{"formula": "Sc₂GeTe₄", "sg": "C2/m", "case": "neutral missing Te atom (v_{Te}), Wyckoff 4i, x = 0.12, y = 0, z = 0.46, tellurium-rich growth", "xc": "r2SCAN+rVV10", "ΔE_f without atomic relaxation [eV]": 3.52, "change in total magnetization [μ_B]": 0.0}
{"formula": "ZrSiTe", "sg": "P4/nmm", "case": "neutral missing Te atom (v_{Te}), at the Te-rich extreme", "xc": "r2SCAN+rVV10", "ΔE_f without atomic relaxation [eV]": 3.26}
{"formula": "yttrium rhodium boride (YRhB₄)", "sg": "Pbam", "case": "neutral missing Y atom (v_{Y}), at the Y-rich extreme", "xc": "r2SCAN", "ΔE_f without atomic relaxation [eV]": 4.99, "change in total magnetization [μ_B]": 0.0}
{"formula": "intermetallic YRu₄Sn₆", "sg": "I4̄2m", "case": "neutral missing Y atom (v_{Y}), at the Y-rich extreme", "xc": "r2SCAN", "ΔE_f without atomic relaxation [eV]": 4.54, "change in total magnetization [μ_B]": 0.0}